Calculated properties

| Formula | Symmetry | Case | Method | Remark | Result |
|---|---|---|---|---|---|
| TaNbRu$_{2}$Cu$_{4}$ | Pmm2, no. 25 | +1% [001] uniaxial strain | PBEsol | - | density of states N(E) averaged over approximately E$_{F}$ ± 0.2 eV 0.678 states/eV per atom; energy relative to the unstrained structure 0.519 meV per atom; uniaxial stress σ (positive in tension) 1.185 GPa |
| Cd3Hg2ZnTe6 | P3m1 | +1.6% biaxial strain in the (0001) plane | Stillinger-Weber (force field) | - | average volume per atom 33.4 Å³ per atom |
| film of Co$_{2}$FeAl (100) (Fm$\bar{3}$m) on ZnAl$_{2}$O$_{4}$ (100) (Fd$\bar{3}$m), coincidence cell 2 | - | - | r²SCAN+rVV10 with HSE06 band edges | this method failed a lab check: a barrier's change between two metals on one substrate | n-type barrier height 3.30 eV; p-type barrier height 2.74 eV |
| Cd(CH$_{4}$N$_{2}$S)$_{2}$(SCN)$_{2}$·2H$_{2}$O | P$\bar{1}$, no. 2 | V$_{\mathrm{O}}$ center, reservoirs: phases into which the host would decompose | r²SCAN+rVV10 with HSE06 band edges | further charges may be stable | midgap formation energy 1.11 eV |